First-principles data

Within hybrid DFT (HSE06), MoScO$_4$Br in C2/m is found to have a theoretical band gap of 3.46 eV. the scandium niobium oxide ScNb$_2$O$_6$ in P2$_1$/c was studied in hybrid DFT (HSE06), where its sizes of the largest moments within atomic spheres (Nb) equals 0.24 μB. Within r2SCAN+rVV10 with HSE06 band edges, an orthorhombic GeAsSe(001)/cubic SrO(100) stack is found to have a valence offset (film less substrate) of -0.822 eV and a conduction offset (film less substrate) of -3.32 eV. Within r2SCAN+rVV10 with HSE06 band edges, B on In's site in zinc-blende InP in F-43m (in the growth that favours it most) is found to have a formation energy with Fermi level at valence band top (charge 0) of 2.02 eV and a formation energy with Fermi level at valence band top (charge -1) of 4.16 eV.